{"compound": "2H-ZnS", "method": "r2SCAN", "cell volume [Å³]": 78.34, "number of formula units Z": 2}
{"compound": "Cr₃Nb₇", "space_group": "C2/m", "method": "SevenNet-l3i5 (machine-learned potential)", "remark": "doubtful: it relaxed to a cell whose proportions differ from the given one's by over 8%", "cell volume V [Å³]": 336.0, "number of formula units Z": 2}
{"compound": "SrZrO₃", "space_group": "R-3c", "method": "r2SCAN-L", "unit cell volume (hexagonal axes, Z = 6) [Å³]": 420.0, "volume per atom [Å³]": 14.00}
{"compound": "BaEr₂CoO₅", "space_group": "Immm", "method": "r2SCAN+U", "unit cell volume [Å³]": 243.0, "number of atoms in the cell": 18}
{"compound": "In₂(CN₂)₃", "space_group": "P6₃/mcm", "method": "r2SCAN", "unit cell volume [Å³]": 306.9, "number of atoms in the cell": 22}
{"compound": "AuO₂", "space_group": "Cmcm", "method": "PBE+D3(BJ)", "unit-cell volume [Å³]": 167.0, "number of atoms in the cell": 12}
{"compound": "Ta₂OsIrSi₂", "space_group": "Pmc2₁", "method": "r2SCAN", "unit cell volume (12 atoms) [Å³]": 176.8, "volume per atom [Å³]": 14.73}
{"compound": "Ti₂CSi", "space_group": "Pmmn", "method": "PET-OMat-S (machine-learned potential)", "cell volume (Z = 2) [Å³]": 106.2}
{"compound": "Ta2Si3C2Ge3", "space_group": "R3m", "method": "PET-MAD-S 1.6 (machine-learned potential)", "unit cell volume (hexagonal axes) [Å³]": 497.7, "number of formula units Z": 3}
{"compound": "L10 PtFe", "space_group": "P4/mmm", "method": "EAM (force field)", "conventional cell volume [Å³]": 25.69, "number of atoms in the cell": 2}
{"compound": "BGa₂Al₃Sb₆", "space_group": "Cm", "method": "PBEsol", "conventional cell volume [Å³]": 644.9, "number of atoms in the cell": 24, "volume per atom [Å³]": 26.87}
{"compound": "Rb₂CuFeCl₆", "space_group": "P-3m1", "method": "r2SCAN+rVV10", "cell volume (Z = 1) [Å³]": 243.5}